Simulation summary

CdSnSb2 (I-42d), holes | r²SCAN+SOC (remark: The undoped crystal's own electrons and holes change the coefficient by 10 μV/K or more up to 10¹⁹ per cm³ at 300 K, up to 10¹⁹ at 600 K and up to 10²⁰ at 900 K, and the second set's often at heavier doping and lower temperature too. Those values, of which some even have their sign reversed, hang on the gap, and on giving electrons and holes the same relaxation time. r2SCAN usually makes a gap too narrow) | Seebeck coefficient at 900 K (doping 1e+18 per cm³): -104 μV/K | Seebeck coefficient at 900 K (doping 1e+19 per cm³): -14 μV/K | Seebeck coefficient at 900 K (doping 1e+20 per cm³): 166 μV/K | Seebeck coefficient at 900 K (doping 1e+21 per cm³): 77 μV/K
Ca3Ge2P4 (#14), valence-band holes | r²SCAN+SOC (remark: The undoped crystal's own electrons and holes change the coefficient by 10 μV/K or more up to 10¹⁸ per cm³ at 900 K, and the second set's often at heavier doping and lower temperature too. Those values hang on the gap, and on giving electrons and holes the same relaxation time. r2SCAN usually makes a gap too narrow. HSE06 gives these bands a gap of 1.37 eV) | Seebeck coefficient at 900 K (doping 1e+18 per cm³): 498 μV/K | Seebeck coefficient at 900 K (doping 1e+19 per cm³): 398 μV/K | Seebeck coefficient at 900 K (doping 1e+20 per cm³): 212 μV/K | Seebeck coefficient at 900 K (doping 1e+21 per cm³): 91 μV/K
NaNbS2 (#194), negative charge carriers (e⁻) | r²SCAN+SOC (remark: The undoped crystal's own electrons and holes change the coefficient by 10 μV/K or more up to 10¹⁹ per cm³ at 900 K, and the second set's often at heavier doping and lower temperature too. Those values hang on the gap, and on giving electrons and holes the same relaxation time. r2SCAN usually makes a gap too narrow. HSE06 gives these bands a gap of 1.12 eV) | Seebeck coefficient at 900 K (doping 1e+19 per cm³): -525 μV/K | Seebeck coefficient at 900 K (doping 1e+20 per cm³): -345 μV/K | Seebeck coefficient at 900 K (doping 1e+21 per cm³): -157 μV/K
Ba3MoO6 (#12), valence-band holes | HSE06+SOC | Seebeck coefficient at 900 K (doping 1e+18 per cm³): 769 μV/K | Seebeck coefficient at 900 K (doping 1e+19 per cm³): 571 μV/K | Seebeck coefficient at 900 K (doping 1e+20 per cm³): 375 μV/K | Seebeck coefficient at 900 K (doping 1e+21 per cm³): 197 μV/K
CdZn4S5 (#156), valence-band holes | HSE06+SOC | Seebeck coefficient at 900 K (doping 1e+18 per cm³): 629 μV/K | Seebeck coefficient at 900 K (doping 1e+19 per cm³): 431 μV/K | Seebeck coefficient at 900 K (doping 1e+20 per cm³): 237 μV/K | Seebeck coefficient at 900 K (doping 1e+21 per cm³): 97 μV/K
Ag3SbS4 (#121), valence-band holes | r²SCAN+SOC (remark: The undoped crystal's own electrons and holes change the coefficient by 10 μV/K or more up to 10¹⁹ per cm³ at 600 K and up to 10¹⁹ at 900 K, and the second set's often at heavier doping and lower temperature too. Those values, of which some even have their sign reversed, hang on the gap, and on giving electrons and holes the same relaxation time. r2SCAN usually makes a gap too narrow. HSE06 gives these bands a gap of 1.16 eV) | Seebeck coefficient at 900 K (doping 1e+18 per cm³): -143 μV/K | Seebeck coefficient at 900 K (doping 1e+19 per cm³): 178 μV/K | Seebeck coefficient at 900 K (doping 1e+20 per cm³): 386 μV/K | Seebeck coefficient at 900 K (doping 1e+21 per cm³): 202 μV/K
rubidium aluminum sulfate (RbAl(SO4)2) (#164), negative charge carriers (e⁻) | r²SCAN+SOC | Seebeck coefficient at 900 K (doping 1e+18 per cm³): -554 μV/K | Seebeck coefficient at 900 K (doping 1e+19 per cm³): -356 μV/K | Seebeck coefficient at 900 K (doping 1e+20 per cm³): -171 μV/K
YHfSbO6 (#163), negative charge carriers (e⁻) | r²SCAN+SOC | Seebeck coefficient at 900 K (doping 1e+18 per cm³): -670 μV/K | Seebeck coefficient at 900 K (doping 1e+19 per cm³): -473 μV/K | Seebeck coefficient at 900 K (doping 1e+20 per cm³): -290 μV/K | Seebeck coefficient at 900 K (doping 1e+21 per cm³): -154 μV/K